TlVI3 (C2/c) by r2SCAN+U+rVV10 => EFG tensor eigenvalue Vzz for Tl 7.93 ×10²¹ V/m², quadrupole asymmetry parameter for thallium 0.27, EFG tensor eigenvalue Vzz for V -1.23 ×10²¹ V/m², quadrupole asymmetry parameter for vanadium 0.55, V quadrupolar coupling magnitude 1.55 MHz, highest V NQR frequency 0.322 MHz
monoclinic Cs2TiF2Br4 (C2/m, no. 12) by vdW-DF-cx => V/N 31 Å³/atom